[r2SCAN with spin–orbit coupling] NaCl-type cadmium sulfide, conduction electrons (remark: The undoped crystal's own electrons and holes change the coefficient by 10 μV/K or more up to 10¹⁸ per cm³ at 600 K and up to 10¹⁹ at 900 K, and the second set's often at heavier doping and lower temperature too. Those values hang on the gap, and on giving electrons and holes the same relaxation time. r2SCAN usually makes a gap too narrow. HSE06 gives these bands a gap of 1.23 eV): peak thermoelectric power factor per relaxation time at 300 K = 6.5 ×10¹⁰ W/(m K² s), peak thermoelectric power factor per relaxation time at 600 K = 18 ×10¹⁰ W/(m K² s), peak thermoelectric power factor per relaxation time at 900 K = 32 ×10¹⁰ W/(m K² s)
[r2SCAN with spin–orbit coupling] hexagonal lutetium scandate (#194), hole transport: peak thermoelectric power factor per relaxation time at 300 K = 13 ×10¹⁰ W/(m K² s), peak thermoelectric power factor per relaxation time at 600 K = 30 ×10¹⁰ W/(m K² s), peak thermoelectric power factor per relaxation time at 900 K = 37 ×10¹⁰ W/(m K² s)
[r2SCAN with spin–orbit coupling] orthorhombic strontium hexafluorozirconate (#67), conduction electrons (remark: The electrons are so heavy that they may hop rather than move in bands, which the calculation assumes): peak thermoelectric power factor per relaxation time at 300 K = 8.0 ×10¹⁰ W/(m K² s), peak thermoelectric power factor per relaxation time at 600 K = 9.0 ×10¹⁰ W/(m K² s), peak thermoelectric power factor per relaxation time at 900 K = 8.7 ×10¹⁰ W/(m K² s)
[r2SCAN with spin–orbit coupling] chalcopyrite zinc germanium nitride, hole transport: peak thermoelectric power factor per relaxation time at 300 K = 20 ×10¹⁰ W/(m K² s), peak thermoelectric power factor per relaxation time at 600 K = 55 ×10¹⁰ W/(m K² s), peak thermoelectric power factor per relaxation time at 900 K = 83 ×10¹⁰ W/(m K² s)
[HSE06 with spin–orbit coupling] tetragonal ordered Cd0.5Zn0.5O (#115), hole transport: maximum power factor per unit relaxation time (PF/τ) for Seebeck magnitudes ≥ 100 μV/K at 300 K = 13 ×10¹⁰ W/(m K² s)
[r2SCAN with spin–orbit coupling] orthorhombic CuVO4 (#74), conduction electrons (remark: The undoped crystal's own electrons and holes change the coefficient by 10 μV/K or more up to 10²⁰ per cm³ at 600 K and up to 10²⁰ at 900 K, and the second set's often at heavier doping and lower temperature too. Those values, of which some even have their sign reversed, hang on the gap, and on giving electrons and holes the same relaxation time. r2SCAN usually makes a gap too narrow. HSE06 gives these bands a gap of 1.88 eV): peak thermoelectric power factor per relaxation time at 300 K = 24 ×10¹⁰ W/(m K² s), peak thermoelectric power factor per relaxation time at 600 K = 36 ×10¹⁰ W/(m K² s), peak thermoelectric power factor per relaxation time at 900 K = 37 ×10¹⁰ W/(m K² s)
[r2SCAN with spin–orbit coupling] rhombohedral NaHoSe2 (#166), hole transport: peak thermoelectric power factor per relaxation time at 300 K = 6.3 ×10¹⁰ W/(m K² s), peak thermoelectric power factor per relaxation time at 600 K = 18 ×10¹⁰ W/(m K² s), peak thermoelectric power factor per relaxation time at 900 K = 32 ×10¹⁰ W/(m K² s)
[r2SCAN with spin–orbit coupling] orthorhombic Ba4InNbO8 (#65), conduction electrons: maximum power factor per unit relaxation time (PF/τ) for Seebeck magnitudes ≥ 100 μV/K at 300 K = 5.5 ×10¹⁰ W/(m K² s)
[HSE06 with spin–orbit coupling] triclinic C4H5AgN4S2 (#2), hole transport: peak thermoelectric power factor per relaxation time at 300 K = 5.3 ×10¹⁰ W/(m K² s), peak thermoelectric power factor per relaxation time at 600 K = 4.6 ×10¹⁰ W/(m K² s), peak thermoelectric power factor per relaxation time at 900 K = 3.9 ×10¹⁰ W/(m K² s)
[r2SCAN with spin–orbit coupling] tetragonal BaLa2PdO5 (#127), conduction electrons (remark: The electrons are so heavy that they may hop rather than move in bands, which the calculation assumes): peak thermoelectric power factor per relaxation time at 300 K = 15 ×10¹⁰ W/(m K² s), peak thermoelectric power factor per relaxation time at 600 K = 11 ×10¹⁰ W/(m K² s), peak thermoelectric power factor per relaxation time at 900 K = 8.6 ×10¹⁰ W/(m K² s)
[HSE06 with spin–orbit coupling] monoclinic tantalum pentoxide (#5), hole transport: peak thermoelectric power factor per relaxation time at 300 K = 15 ×10¹⁰ W/(m K² s), peak thermoelectric power factor per relaxation time at 600 K = 43 ×10¹⁰ W/(m K² s), peak thermoelectric power factor per relaxation time at 900 K = 63 ×10¹⁰ W/(m K² s)
[HSE06 with spin–orbit coupling] Ag2CO3 (P21/m), holes: peak thermoelectric power factor per relaxation time at 300 K = 18 ×10¹⁰ W/(m K² s), peak thermoelectric power factor per relaxation time at 600 K = 40 ×10¹⁰ W/(m K² s), peak thermoelectric power factor per relaxation time at 900 K = 58 ×10¹⁰ W/(m K² s)